First-principles data

| formula | space group | system | functional | result |
|---|---|---|---|---|
| HfCo4Rh | F-43m | - | r²SCAN | bulk modulus B$_0$ 208 GPa |
| PtMgSr$_3$O$_6$(01$\bar{1}$2) | R$\bar{3}$c, No. 167 | top layer a half-occupied layer of SrMg, then O | r²SCAN | energy separation of unfilled surface states below the conduction-band bottom 1.96 eV; half the trace of the surface stress tensor (tensile positive) 0.2 N/m |